At the r2SCAN+U+rVV10 level, Cs3Cu2NpBr9 [P-3m1] shows a formation energy relative to the convex hull of 50 meV per atom and a D_calc of 5.04 g/cm3. At the r2SCAN+U level, triclinic MgMn5Ti(PO4)6 [P1, #1] shows a formation energy relative to the convex hull of 53 meV per atom and a D_calc of 3.38 g/cm3. According to r2SCAN+rVV10, RbNaPaBr6 [P-31c] has a formation energy relative to the convex hull of 25 meV per atom, a cohesive energy (E_coh) of 3.77 eV atom⁻¹, a D_calc of 3.98 g/cm3 and a spin-orbit-corrected formation energy per atom of -1.793 eV atom⁻¹. According to r²SCAN, orthorhombic calcium stannate [Pnma, #62] has a formation energy relative to the convex hull of 0.0 meV per atom, a cohesive energy (E_coh) of 5.27 eV atom⁻¹, a D_calc of 5.55 g/cm3 and a spin-orbit-corrected formation energy per atom of -2.495 eV atom⁻¹. In the lab, it shows a density of 5.572 g/cm³ (perovskite type, X-ray cell volume). According to r²SCAN, tetragonal lithium gold oxide Li3AuO3 [P4_2/mnm, #136] has a formation energy relative to the convex hull of 0.0 meV per atom, a cohesive energy (E_coh) of 3.89 eV atom⁻¹, a D_calc of 5.98 g/cm3 and a spin-orbit-corrected formation energy per atom of -1.517 eV atom⁻¹. When Li3AuO3 (P42/mnm) is measured, the density is 5.93 g/cm³ (powder, from unit cell). According to r2SCAN+U, NiCr2O4 [Ima2] has a formation energy relative to the convex hull of 22 meV per atom and a D_calc of 5.21 g/cm3. In experiments on NiCr2O4 (spinel, Fd-3m), the density is 5.27 g/cm³. At the r2SCAN+U+rVV10 level, monoclinic thallium iron chloride Tl4FeCl6 [Cc, #9] shows a formation energy relative to the convex hull of 61 meV per atom, a D_calc of 5.79 g/cm3 and a spin-orbit-corrected formation energy per atom of -1.066 eV atom⁻¹. At the r2SCAN+U+rVV10 level, alpha-molybdenum(II) chloride shows a formation energy relative to the convex hull of 323 meV per atom and a D_calc of 3.75 g/cm3. As measured, it has a density of 3.714 g/cm³. According to r2SCAN+rVV10, Ta3SIBr6 [P3m1] has a formation energy relative to the convex hull of 3 meV per atom, a cohesive energy (E_coh) of 4.52 eV atom⁻¹, a D_calc of 6.91 g/cm3 and a spin-orbit-corrected formation energy per atom of -1.021 eV atom⁻¹. According to r²SCAN, orthorhombic AgAl2OCl5 [Pbca, #61] has a formation energy relative to the convex hull of 4 meV per atom, a cohesive energy (E_coh) of 3.98 eV atom⁻¹ and a D_calc of 2.59 g/cm3. According to r2SCAN+U, trigonal thallium manganese plutonium chloride TlMnPuCl6 [P-31c, #163] has a formation energy relative to the convex hull of 33 meV per atom and a D_calc of 4.19 g/cm3. According to r2SCAN+rVV10, C8H24MnN2Se10Sn4 [I-4] has a formation energy relative to the convex hull of 66 meV per atom, a cohesive energy (E_coh) of 3.77 eV atom⁻¹, a D_calc of 3.29 g/cm3 and a spin-orbit-corrected formation energy per atom of -0.261 eV atom⁻¹. At the r2SCAN+rVV10 level, orthorhombic Ba2SbCl [Pnma, #62] shows a formation energy relative to the convex hull of 24 meV per atom, a cohesive energy (E_coh) of 4.12 eV atom⁻¹, a D_calc of 4.58 g/cm3 and a spin-orbit-corrected formation energy per atom of -1.981 eV atom⁻¹. At the r2SCAN+rVV10 level, C14H11GdN2O11 [P-1] shows a formation energy relative to the convex hull of 159 meV per atom, a cohesive energy (E_coh) of 5.40 eV atom⁻¹ and a D_calc of 2.39 g/cm3. According to r2SCAN+U, triclinic rubidium zinc plutonium oxide Rb2ZnPu3O12 [P-1, #2] has a formation energy relative to the convex hull of 91 meV per atom and a D_calc of 6.26 g/cm3. At the r2SCAN+U level, rhombohedral potassium protactinium neptunium oxide K4PaNp3O12 [R-3, #148] shows a formation energy relative to the convex hull of 19 meV per atom and a D_calc of 6.65 g/cm3.